First-principles data

1. Ga6Al (space group R-3m): r2SCAN+rVV10 total spin moment 0.00 μB/formula unit
2. tetragonal MgCd₂ZnSe₄ (space group #82): r2SCAN+rVV10 total spin moment 0.00 μB/formula unit
3. tetragonal Zr₂CuSi (space group #137): r²SCAN (remark: the magnetic order is undecided) total spin moment 0.51 μB/formula unit
4. Sc2Zr2GeSi2Se (space group Pmmn): r²SCAN total spin moment 0.00 μB/formula unit
5. Al17O21N3 (space group P1): HSE06 total spin moment 0.00 μB/formula unit
6. tetragonal BaZnSbTe₄ (space group #140): r²SCAN total spin moment 0.00 μB/formula unit
7. MnFe2Pd4Pt5 (space group Pmm2): r²SCAN (remark: another spin order may be lower) total spin moment 13.98 μB/formula unit
8. tetragonal TlAgCu₂F₆ (space group #125): r²SCAN total spin moment 0.00 μB/formula unit
9. L12 Fe₃Ga: LDA total spin moment 6.75 μB/formula unit
10. hexagonal LiMo₂N₃ (space group #194): r²SCAN total spin moment 0.00 μB/formula unit
11. tetragonal Lu₂ScSi₂ (space group #127): r²SCAN total spin moment 0.53 μB/formula unit
12. tetragonal Ca₅Y₃Cu₈O₁₆ (space group #123): r²SCAN total spin moment 0.00 μB/formula unit
13. rhombohedral GdYb₃O₄F (space group #160): r²SCAN total spin moment 0.00 μB/formula unit
14. orthorhombic NbWCl₆F₂ (space group #44): r2SCAN+rVV10 total spin moment 0.00 μB/formula unit
15. tetragonal KBF₄ (space group #121): r2SCAN+rVV10 total spin moment 0.00 μB/formula unit
16. PKU-5 (Al4B6O15): r2SCAN0 total spin moment 0.00 μB/formula unit
17. cubic Eu₆Zn₂₃Sb (space group #225): PBE+U total spin moment 0.00 μB/formula unit
18. rhombohedral SiC (space group #166): r2SCAN+rVV10 total spin moment 0.00 μB/formula unit
19. hexagonal SrRh₃Zn₂ (space group #191): r²SCAN total spin moment 0.00 μB/formula unit
20. cubic ScVPt (space group #216): PBE total spin moment 0.00 μB/formula unit
21. monoclinic NaNiO₂ (space group #14): LDA+U+SOC (remark: other calculations of this phase find no net moment) total spin moment 1.00 μB/formula unit
22. CuFeO(PO4) (space group Pnma): r2SCANh total spin moment 0.00 μB/formula unit
23. orthorhombic Ca₆AgAl (space group #31): PBE total spin moment 0.00 μB/formula unit
24. monoclinic CsHf₁₆Si₁₆Sb₈Te₈ (space group #12): r2SCAN+rVV10 total spin moment 0.00 μB/formula unit
25. tetragonal CoSi₂ (space group #123): OFR2 total spin moment 0.29 μB/formula unit
26. orthorhombic Sc₂TeSe₂ (space group #71): r2SCAN+rVV10 total spin moment 0.00 μB/formula unit
27. Cr3MnRh12 (space group P4/mmm): r²SCAN total spin moment 0.00 μB/formula unit
28. cubic antiperovskite Ba₃BiN: r2SCAN+rVV10 total spin moment 0.00 μB/formula unit
29. Ca8Ti7SiO24 (space group P-1): B3LYP total spin moment 0.00 μB/formula unit
30. Ag2CuPTe4 (space group I-4): HSEsol total spin moment 0.00 μB/formula unit
31. tetragonal LiNiPd₂ (space group #123): r²SCAN (remark: the magnetic order is undecided) total spin moment 1.45 μB/formula unit
32. CoF3 (space group Cmmm): HSE06 total spin moment 0.00 μB/formula unit